{"formula": "MgRuP2", "sg": "R3m", "xc": "DFT-PBEsol", "unit cell volume (hexagonal axes) [Å³]": 242.6, "number of atoms in the cell": 12}
{"formula": "InLa₂Se₄Br", "sg": "Pbam", "xc": "DFT (r2SCAN)", "unit-cell volume (Z = 2) [Å³]": 425.8}
{"formula": "Rh2Al9", "sg": "P21/c", "xc": "DFT (r2SCAN)", "volume of the conventional unit cell [Å³]": 350.9, "number of formula units Z": 2, "volume per atom [Å³]": 15.95}
{"formula": "HfAl₆MgSr₆O₁₈", "sg": "R-3", "xc": "DFT (r2SCAN)", "unit cell volume (hexagonal axes, 96 atoms) [Å³]": 1362, "volume per atom [Å³]": 14.19}
{"formula": "V₂Cs₃Br₉", "sg": "P-3m1", "xc": "r2SCAN+U+rVV10", "unit cell volume [Å³]": 445.9, "number of atoms in the cell": 14}
{"formula": "LaYPS", "sg": "R3m", "xc": "DFT (r2SCAN)", "volume of the conventional unit cell (hexagonal axes, Z = 3) [Å³]": 291.8, "volume per atom [Å³]": 24.32}
{"formula": "Sc3ZnAl3Si2", "sg": "P-62m", "xc": "PET-OMat-S (machine-learned potential)", "unit cell volume (Z = 1) [Å³]": 156.2}
{"formula": "ScGaS3", "sg": "Pnma", "xc": "DFT (r2SCAN)", "unit cell volume (Z = 4) [Å³]": 461.6, "volume per atom [Å³]": 23.08}